DFT results

Al2Mn3MgGe2 (P-4m2) | r2SCAN | volume of the unit cell (Z = 1) 121.8 Å³ | volume per atom 15.23 Å³
3C-SiC | AM05 | volume of the unit cell (Z = 4) 82.65 Å³
Cu2SiO3 (P2_12_12_1) | r2SCAN | volume of the unit cell 367.2 Å³ | number of formula units Z 4
Ru3Mo (Imm2) | r2SCAN | volume of the unit cell 111.8 Å³ | number of atoms in the cell 8
AlTi4Ge7 (I-4m2) | r2SCAN+rVV10 | volume of the unit cell 378.5 Å³ | number of atoms in the cell 24
InGa2Al3N6 (P3m1) | PET-OMat-S+D3(BJ) (machine-learned potential) | volume of the unit cell 139.2 Å³ | number of formula units Z 1
ScPbF5 (P4/nmm) | r2SCAN+rVV10 | volume of the unit cell (Z = 2) 182.7 Å³
PtPdNi2V (P2_1/m) | r2SCAN | volume of the unit cell (10 atoms) 128.4 Å³
Yb2NiPdSb2 (P-4m2) | PBEsol | volume of the unit cell 130.7 Å³ | number of formula units Z 1 | volume per atom 21.78 Å³
GeSn5C2 (R3m) | optPBE-vdW | volume of the unit cell (hexagonal axes, 24 atoms) 557.2 Å³
CaTiF6 (Fm-3m) | LDA (remark: doubtful: the cell's symmetry or starting geometry may have kept it from a lower structure) | volume of the unit cell 533.1 Å³ | number of formula units Z 4 | volume per atom 16.66 Å³
Y2H5Cl (P3m1) | r2SCAN+D4 | volume of the unit cell 94.72 Å³ | number of atoms in the cell 8
ZrLaNO2 (Pmma) | SevenNet-0 (machine-learned potential) | volume of the unit cell 148.2 Å³ | number of formula units Z 2
ordered Zn0.5Cd0.5S (P-4m2) | PBEsol | volume of the unit cell 87.24 Å³ | number of atoms in the cell 4
ordered CdS0.4Se0.2Te0.4 (I-4m2) | PBEsol | volume of the unit cell 578.4 Å³ | number of atoms in the cell 20
BiIn2WO8 (Cmmm) | HSE06 | volume of the unit cell 310.2 Å³ | number of atoms in the cell 24
ZnTa4C2S (P-6m2) | PBEsol | volume of the unit cell (Z = 1) 109.0 Å³
Sn3Lu5 (P6_3/mcm) | optB86b-vdW | volume of the unit cell 412.0 Å³ | number of formula units Z 2
Hf2ZrSe (Cmcm) | HSE06 | volume of the unit cell 323.6 Å³ | number of formula units Z 4
Co13Ca3C2 (P6/mmm) | r2SCAN | volume of the unit cell 229.3 Å³ | number of atoms in the cell 18
AlIn2P2As (I-4m2) | optB88-vdW | volume of the unit cell 302.7 Å³ | number of atoms in the cell 12
SnSe2 (Fd-3m) | HSE06 | volume of the unit cell (48 atoms) 1302 Å³
Ti4N3SO (Cm) | PET-OMat-S (machine-learned potential) | volume of the unit cell (18 atoms) 216.4 Å³
ordered Rb0.5Li0.5AgTe (P-3m1) | r2SCAN | volume of the unit cell (6 atoms) 168.5 Å³ | volume per atom 28.08 Å³
Hg3ZnMg2Se3Te3 (Cm) | r2SCAN | volume of the unit cell 726.1 Å³ | number of formula units Z 2
Ag2Ca6Sr (C2/m) | r2SCAN | volume of the unit cell (18 atoms) 660.2 Å³ | volume per atom 36.68 Å³
SnPd3Sc (Cmcm) | r2SCAN | volume of the unit cell (20 atoms) 338.6 Å³
ReLa2O5 (I4/m) | r2SCAN+rVV10 | volume of the unit cell (32 atoms) 477.8 Å³ | volume per atom 14.93 Å³
Co2RuW (P4/mmm) | PET-OMat-S (machine-learned potential) | volume of the unit cell 50.32 Å³ | number of atoms in the cell 4
ordered Hf0.5Ti0.5Ni2Si2 (Cmmm) | r2SCAN | volume of the unit cell 261.2 Å³ | number of atoms in the cell 20
ordered Hg0.5Cd0.25Zn0.25S (P-4) | r2SCAN | volume of the unit cell 577.7 Å³ | number of atoms in the cell 24 | volume per atom 24.07 Å³
Ti2NbZr3Ge4 (Amm2) | PBEsol | volume of the unit cell 348.8 Å³ | number of atoms in the cell 20